DFT results

Q: What does DFT-r2SCAN give for LiCaOCl (P63mc)?
A: The electron effective mass m* is 0.48 mₑ.

Q: What does TPSS give for CsCuCdSe2 (Cmme)?
A: The electron effective mass m* is 0.28 mₑ.

Q: What does DFT-r2SCAN give for LiCu2SbS4 (I-42m)?
A: The electron effective mass m* is 0.15 mₑ.

Task: estimate the r2SCAN+rVV10 result for SbSF (Pnma).
Answer: electron effective mass m* 0.35 mₑ

Task: estimate the DFT-r2SCAN result for K3PdIn3O8 (R-3m).
Answer: electron effective mass m* 1.10 mₑ

Q: What does DFT (LDA) give for C5H5NO3S (P21/c) (at 6 GPa)?
A: The electron effective mass m* is 1.59 mₑ.

Q: What does SCAN+rVV10 give for SrBO3 (P1) (remark: doubtful)?
A: The electron effective mass m* is 2.34 mₑ.

Task: estimate the r2SCAN+D3(BJ) result for C16H12N2O8PtS4 (P-1) (at 8 gigapascals).
Answer: electron effective mass m* 1.01 mₑ